With r2SCAN+rVV10 with HSE06 band edges, we obtain for Ga2AsP(100) (P-4m2) [zincblende (110)] covered by BeTe(110) (F-43m) (remark: not checked against measurements) a valence offset (film less substrate) of -0.06 eV and a conduction offset (film less substrate) of 0.56 eV.